Calculated properties

monoclinic NiPtBi₄ (P2₁/c) / r2SCAN+rVV10 / real part of the dielectric function at 633 nm: -11 / imaginary permittivity ε″ at 633 nm: 34
tetragonal MgFeGe (P4/nmm) / revTPSS / magnetization M: 0.65 μB per atom
rhombohedral GdGePO (R3̄m) / r2SCAN+rVV10 / E_hull: 68 meV atom⁻¹ / crystal binding energy relative to isolated atoms: 5.53 eV atom⁻¹ / theoretical density: 6.04 g/cm³
Hf2Cu2In (P4/mbm) / r2SCAN / DOS at E_F with SOC: 0.53 per eV per atom
rhombohedral strontium nitride chloride (Sr₂NCl) (R3̄m), calculated at 300 K / r2SCAN / 50% quantile of the κ_L-weighted phonon frequency distribution for a 100 nm grain size: 85 1/cm / 90% quantile of the κ_L-weighted phonon frequency distribution for a 100 nm grain size: 152 1/cm
rhombohedral NaIrSe₂ (R3m), constrained to the NaIrS₂ lattice / GW (G0W0 from r2SCAN) / computed lowest direct bandgap: 1.487 eV
orthorhombic Sr₂MnScSe₅ (Cmc2₁) / HSE06 / computed E_g: 0.00 eV
Heusler Co₂NbAl (Fm3̄m), (1 1 0)-oriented surface / r2SCAN / surface energy per unit area: 2.64 J/m^2
trigonal Rb₃AcNp₂O₉ (P3̄m1) / r2SCAN / m*_DOS (electrons): 8.6 mₑ / effective density of states in the conduction band at 300 K: 6.4e+20 per cm³ / energy of the next same-spin conduction band above the lowest conduction band: 0.00 eV / hole density-of-states effective mass: 39 mₑ / effective density of states in the valence band at 300 K: 6.1e+21 per cm³ / ΔE to next VB (same spin): 0.36 eV
Ag3AlF6 (Fm-3m) / r2SCAN / E_form: -2.17 eV atom⁻¹
triclinic Cu₃Mo₂O₈(OH)₂ (P1̄), calculated at 300 K / r2SCAN / lattice contribution to the thermal conductivity along a within one grain of size 100 nm: 1.9 W/(m K) / lattice thermal conductivity along the b axis within a single 100 nm grain: 1.9 W/(m K) / lattice thermal conductivity κ_L of an individual 100 nm crystallite along the c axis: 2.4 W/(m K)
tetragonal iridium diselenide (IrSe₂) (P4₂/mnm) / r2SCAN / min. optical phonon freq. at Γ (imag. as negative): -92.61 1/cm
triclinic Sr₁₆Mn₈O₂₉ (P1) / r2SCAN+U shifted to the HSE06 gap / principal refractive index at 589 nm (axis inclined 45° to c): 2.18 / RI at 589 nm (vibration direction 20° from a): 2.18 / refractive index at 589 nm for light polarized in a second direction, also 45° from c: 2.23
Co2Si(P2O7)2 (C2/c) / r2SCAN+U / stiffness matrix element C44: 39.3 GPa / stiffness matrix element C55: 59.8 GPa / stiffness matrix element C66: 53.9 GPa / stiffness matrix element C15: -23.5 GPa / stiffness matrix element C25: -9.8 GPa / stiffness matrix element C35: -10.3 GPa
tetragonal Cd₂TeS (P4̄m2) / r2SCAN+rVV10 / stiffness matrix element C11: 77.7 GPa / stiffness matrix element C12: 32.4 GPa / stiffness matrix element C13: 45.4 GPa / stiffness matrix element C33: 59.9 GPa / stiffness matrix element C44: 18.8 GPa / stiffness matrix element C66: 8.7 GPa
tetragonal Zr₂Cu₂Au (P4/mbm) / r2SCAN / incompressibility: 146 GPa